Simulation summary

Task: estimate the band alignment in G0W0 (on r2SCAN's bands) result for the (0001) surface of InSiS3 (space group R-3).
Answer: G0W0 ionization potential of the most stable surface 7.16 eV and electron affinity χ of the lowest-energy surface from G_0W_0 4.65 eV

Task: estimate the band alignment in G0W0 (on r2SCAN's bands) result for Sr₂ZnGe₂O₇ (101) (space group P4̄2₁m).
Answer: G0W0 ionization potential of the most stable surface 7.99 eV and surface EA (G0W0) 1.91 eV

Task: estimate the band alignment in G0W0 (on r2SCAN's bands) result for the (010) surface of SrCa(CO3)2 (space group Pmc21) (remark: a learned potential puts a cut that couldn't be used 0.13 J/m² lower).
Answer: G0W0 ionization potential of the most stable surface 8.40 eV and electron affinity χ of the lowest-energy surface from G_0W_0 0.02 eV

Q: What does band alignment in G0W0 (on r2SCAN's bands) give for the (101̄0) face of indium aluminum nitride (InAl₂N₃) (space group P6₃mc)?
A: The G0W0 ionization potential of the most stable surface is 6.14 eV and the surface EA (G0W0) is 3.34 eV.

Q: What does band alignment in G0W0 (on r2SCAN's bands) give for scheelite-type NaReO₄ (101) (remark: about 1.1 eV more on a face of like energy)?
A: The G0W0 ionization potential of the most stable surface is 8.60 eV and the surface EA (G0W0) is 2.25 eV.

Task: estimate the band alignment in G0W0 (on r2SCAN's bands) result for MgCdGe₂P₄ (110) (space group I4̄).
Answer: G0W0 ionization potential of the most stable surface 6.13 eV